Computed values

Formula  Space group  Case  Functional  Remark  Activation barrier for interstitial hydrogen migration in three dimensions [eV]
rhombohedral NaTa(BO3)2  R-3, no. 148  ion: H, by: interstitial, directions: 3  r2SCAN (on a learned potential's structures, which DFT didn't relax again where its forces were small, with any size correction from that potential's own relaxations)  here with no correction for the supercell's size  1.01